Computed values

1. MgCo4P2 in P42/mnm: DFT-r2SCAN volume of the unit cell (14 atoms) 164.2 Å³, volume per atom 11.73 Å³
2. Dy2O3 in Ia-3: vdW-DF3-opt2 volume of the unit cell (Z = 16) 1190 Å³, volume per atom 14.88 Å³
3. Ta5Mo in P-3m1: DFT-r2SCAN volume of the unit cell (Z = 1) 105.5 Å³, volume per atom 17.59 Å³
4. Ir7Sn in Fm-3m: rVV10 volume of the unit cell 501.1 Å³, number of atoms in the cell 32, volume per atom 15.66 Å³
5. SnRb2Br2Cl4 in I4/mmm: SevenNet-l3i5 (machine-learned potential) volume of the unit cell (Z = 2) 600.6 Å³
6. VO in P21212: r2SCAN+U volume of the unit cell (Z = 4) 79.76 Å³
7. CrKH4 in P-1: DFT-r2SCAN volume of the unit cell 155.6 Å³, number of formula units Z 2
8. Al2Ga2NP3 in P3m1: DFT-PBEsol volume of the unit cell 141.4 Å³, number of formula units Z 1
9. C2H6NO4RbS2 in P21/c: r2SCAN+rVV10 volume of the unit cell (64 atoms) 755.2 Å³
10. BiIn4 in P-3m1: DFT-PBEsol volume of the unit cell 134.9 Å³, number of formula units Z 1, volume per atom 26.98 Å³
11. Cu2W4O11Te2 in Immm: DFT-r2SCAN volume of the unit cell 611.0 Å³, number of formula units Z 2
12. Al3In5P4As4 in Cm: DFT-r2SCAN volume of the unit cell (32 atoms) 796.4 Å³
13. MoSr4O6 in R-3c: DFT-r2SCAN volume of the unit cell (hexagonal axes) 997.9 Å³, number of formula units Z 6
14. GaV4GeC2 in P-6m2: AM05 volume of the unit cell 92.99 Å³, number of atoms in the cell 8
15. Ti19N20 in Cmmm: DFT-r2SCAN volume of the unit cell (Z = 4) 1501 Å³
16. CuAg2BaTe3 in P21/m: DFT-r2SCAN volume of the unit cell 387.0 Å³, number of atoms in the cell 14, volume per atom 27.64 Å³
17. Ga2In2As3Sb in P3m1: PET-OMAD-S (machine-learned potential) volume of the unit cell 215.3 Å³, number of formula units Z 1, volume per atom 26.91 Å³
18. ThCaB4C2 in R-3m: DFT-r2SCAN volume of the unit cell (hexagonal axes, Z = 9) 874.1 Å³
19. Mn2UN in P4/nmm: r2SCAN+rVV10 volume of the unit cell 120.1 Å³, number of formula units Z 2, volume per atom 15.01 Å³
20. Ge5Si4C in Imm2: DFT-PBEsol volume of the unit cell (Z = 2) 381.8 Å³, volume per atom 19.09 Å³
21. Pt2AgZn in Pmm2: DFT-r2SCAN volume of the unit cell (4 atoms) 61.29 Å³, volume per atom 15.32 Å³
22. CdPbSe2 in R-3m: PET-MAD-S 1.6 (machine-learned potential) volume of the unit cell (hexagonal axes) 312.7 Å³, number of atoms in the cell 12
23. SnAl2BaO6 in R32: MACE-MPA-0 (machine-learned potential) volume of the unit cell (hexagonal axes, Z = 3) 348.8 Å³
24. ordered AlSb0.25As0.75 in P-43m: DFT-PBE volume of the unit cell (8 atoms) 201.0 Å³
25. In2AlGaS4 in I-42m: DFT-r2SCAN volume of the unit cell 366.2 Å³, number of formula units Z 2
26. IrK2Cl2Br4 in I4/mmm: DFT-r2SCAN volume of the unit cell (18 atoms) 520.5 Å³, volume per atom 28.92 Å³
27. VOs in Pm-3m: DFT (LDA) volume of the unit cell (Z = 1) 26.15 Å³, volume per atom 13.07 Å³
28. Co3Li4O7 in Cm: r2SCAN+U volume of the unit cell (28 atoms) 222.0 Å³
29. chalcopyrite AlAgSe2 in I-42d: AM05 volume of the unit cell 388.6 Å³, number of formula units Z 4
30. Al3In3As2Sb4 in P3m1: PET-MAD-S 1.6 (machine-learned potential) volume of the unit cell (Z = 1) 359.0 Å³
31. CuLaSi in I-4m2: DFT-r2SCAN volume of the unit cell 257.1 Å³, number of formula units Z 4, volume per atom 21.42 Å³
32. In5N2As2Sb in Cm: DFT-r2SCAN volume of the unit cell (Z = 2) 468.1 Å³, volume per atom 23.41 Å³